{"compound": "Ca4GdO(BO3)3", "space_group": "Cm, No. 8", "method": "vdW-DF2", "C33 [GPa]": 154, "C44 [GPa]": 30.3, "C66 [GPa]": 51.0}
{"compound": "La6Ni2Ga", "space_group": "Immm, No. 71", "method": "r²SCAN", "heat of formation [eV atom⁻¹]": -0.29}
{"compound": "Zr3NbMg2C2", "space_group": "P3m1, No. 156", "method": "MACE-MPA-0 (machine-learned potential)", "heat of formation [eV atom⁻¹]": -0.44}
{"compound": "Fr2AsIBr4", "space_group": "I4mm, No. 107", "method": "PBEsol", "directional harmonic mean hole mass ⟨1/mh*⟩⁻¹ [m_e]": 1.533, "polycrystalline shear modulus in the Voigt-Reuss-Hill approximation [GPa]": 5.54, "Hill-averaged Young's modulus [GPa]": 14.06, "C11 [GPa]": 15.86, "C12 [GPa]": 5.88}
{"compound": "HfTiPt2Se8", "system": "Pt-site Nb (Nb(Pt)) (site 1 of 2) in a sheet, sublattice concentration 1/4", "method": "HISS", "electron affinity [eV]": 4.56}
{"compound": "Fe8SiO12", "space_group": "P2_1/m, No. 11", "method": "r2SCAN+U shifted to the HSE06 gap", "calculated E_onset − Eg [eV]": 0.00, "direct-transition absorption onset at α = 10 × 10⁴ cm⁻¹ [eV]": 1.46, "limiting efficiency of a 0.5-micrometre-thick solar cell based on the direct absorption spectrum [%]": 31.9}
{"compound": "Li3CeBi2", "space_group": "P-3m1, No. 164", "system": "+1.5% biaxial strain in (10-10), no Poisson relaxation", "method": "r²SCAN", "minimum optical phonon frequency ω_min at the Γ point (imaginary modes negative) [cm⁻¹]": 60.91}
{"compound": "ScNiSb (110) grown on PbZrO3 (100), fit 2", "method": "r2SCAN+rVV10 with HSE06 band edges", "valence band lineup (ScNiSb measured from PbZrO3) [eV]": 1.98, "conduction band lineup (ScNiSb measured from PbZrO3) [eV]": -1.20}
{"compound": "SrMn2O(PO4)2", "space_group": "C2, No. 5", "method": "r2SCAN+U", "modulus of rigidity [GPa]": 32, "tensile modulus [GPa]": 84}
{"compound": "Ca4Pd2Ag5", "space_group": "P2/m, No. 10", "method": "r²SCAN", "R(450 nm) [%]": 50, "R(550 nm) [%]": 62, "R(633 nm) [%]": 63, "R(650 nm) [%]": 62}
{"compound": "SrPdTe", "space_group": "P-6m2, No. 187", "method": "r2SCAN+rVV10", "heat of formation [eV atom⁻¹]": -1.28}
{"compound": "GeF2", "space_group": "P2_12_12_1, No. 19", "method": "r2SCAN+rVV10", "energy above hull (E_hull) [meV/atom]": 21, "cohesion energy [eV atom⁻¹]": 4.15, "ρ [g/cm^3]": 4.02, "measured": "cohesive energy = 4.19 eV per atom (heats of formation), density = 3.64 g/cm³ (orthorhombic, 298 K)"}